SnPb2STe2 (C2/m), Immm order by HSE06 hybrid DFT → cell volume per atom 31.3 Å³ per atom